When lithium selenoindate (LiInSe2) (Pna21, No. 33) is calculated with r²SCAN+rVV10, the unit cell volume (16 atoms) is 414.7 Å³.
We ran DFT (PBEsol) on Cu6Zn (R-3) and found that its unit cell volume (hexagonal axes) is 243.0 Å³ and its number of formula units Z is 3.
When ZrHfSr3O7 (I4mm, No. 107) is calculated with DFT (PBEsol), the unit cell volume is 350.9 Å³ and the number of formula units Z is 2.
We ran DFT (PBEsol) on W6SiAs (Pm-3, No. 200) and found that its unit cell volume (Z = 1) is 119.6 Å³ and its volume per atom is 14.95 Å³.
When L12 ZnPt3 is calculated with DFT-LDA, the unit cell volume (Z = 1) is 56.73 Å³.
We ran r²SCAN+rVV10 on AuNa2Sb2 (C2/m, No. 12) and found that its unit cell volume (Z = 4) is 515.0 Å³.
We ran r2SCAN meta-GGA on V4GaGe (P4/mmm) and found that its unit cell volume is 81.48 Å³ and its number of atoms in the cell is 6.
When AlCuSi2P4 (I-4, No. 82) is calculated with HSE06 hybrid DFT, the unit cell volume is 296.3 Å³, the number of formula units Z is 2 and the volume per atom is 18.52 Å³.
We ran r²SCAN0 on Mg3SrSiN4 (I41/a, No. 88) and found that its unit cell volume is 1770 Å³ and its number of formula units Z is 16.
When Al2CuLi2 (R-3m, No. 166) is calculated with r2SCAN meta-GGA, the unit cell volume (hexagonal axes, Z = 3) is 205.3 Å³.
When Mg2SSe (P3m1, No. 156) is calculated with DFT (PBE), the unit cell volume is 99.60 Å³, the number of atoms in the cell is 4 and the volume per atom is 24.90 Å³.
We ran r2SCAN meta-GGA on Pd2La3 (R-3, No. 148) and found that its unit cell volume (hexagonal axes) is 1267 Å³, its number of formula units Z is 9 and its volume per atom is 28.15 Å³.
When barium diazide (BaN6) (P21/m, No. 11) is calculated with r2SCAN meta-GGA, the unit cell volume (Z = 2) is 227.5 Å³.
When V5Mg8O16 (P-1, No. 2) is calculated with r²SCAN+U, the unit cell volume is 296.7 Å³ and the number of formula units Z is 1.
When Sn2SSe (C2/m) is calculated with DFT (PBEsol), the unit cell volume is 397.9 Å³, the number of atoms in the cell is 16 and the volume per atom is 24.87 Å³.
We ran MACE-MPA-0 (machine-learned potential) on CuAg2Mo (I4/mmm, No. 139) and found that its unit cell volume is 128.8 Å³ and its number of formula units Z is 2.
We ran PBE+D3(BJ) on W2Mo2S3Te5 (Pm) and found that its unit cell volume is 262.4 Å³ and its number of formula units Z is 1.
When zirconium monophosphide (ZrP) (Fm-3m, No. 225) is calculated with DFT (PBEsol), the unit cell volume (8 atoms) is 143.1 Å³ and the volume per atom is 17.89 Å³.
When CaNaP (F-43m, No. 216) is calculated with MS2, the unit cell volume is 307.4 Å³, the number of formula units Z is 4 and the volume per atom is 25.62 Å³.
When CrZr2Si2 (P4/mbm, No. 127) is calculated with r2SCAN meta-GGA, the unit cell volume is 171.3 Å³ and the number of atoms in the cell is 10.
When Ca2Pt3Ag (R-3m) is calculated with PET-OMAD-S (machine-learned potential), the unit cell volume (hexagonal axes) is 338.1 Å³ and the number of atoms in the cell is 18.
We ran vdW-DF-cx on GaSe (Pnnm) and found that its unit cell volume is 179.1 Å³ and its number of formula units Z is 4.
When Al5P4Sb (Imm2) is calculated with DFT (PBE), the unit cell volume is 449.0 Å³ and the number of formula units Z is 2.
We ran DFT (PBEsol) on ZrAl2SrO6 (R32, No. 155) and found that its unit cell volume (hexagonal axes) is 305.8 Å³, its number of formula units Z is 3 and its volume per atom is 10.19 Å³.
When ZnPd8Ni2 (C2/m, No. 12) is calculated with r2SCAN meta-GGA, the unit cell volume (Z = 2) is 311.7 Å³.
When Sc6CuS8 (Fm-3m, No. 225) is calculated with r²SCAN+rVV10, the unit cell volume is 1096 Å³ and the number of atoms in the cell is 60.
When Ti4Ac4O11 (Pm, No. 6) is calculated with r²SCAN+U, the unit cell volume (Z = 1) is 262.4 Å³.
When LaYbSe2S (Cmc21) is calculated with DFT (PBEsol), the unit cell volume is 498.5 Å³ and the number of formula units Z is 4.
We ran r²SCAN+rVV10 on gadolinium copper oxide (Gd2CuO4) (I4/mmm, No. 139) and found that its unit cell volume is 176.5 Å³ and its number of atoms in the cell is 14.
We ran DFT (PBEsol) on Ca4CdSn2 (R-3m) and found that its unit cell volume (hexagonal axes, Z = 3) is 631.9 Å³.
We ran r2SCAN meta-GGA on Tm3NdS6 (P21/m, No. 11) and found that its unit cell volume is 427.0 Å³ and its number of formula units Z is 2.
We ran DFT (PBE) on wurtzite mercury(II) selenide (P63mc, No. 186) and found that its unit cell volume (Z = 2) is 123.5 Å³ and its volume per atom is 30.87 Å³.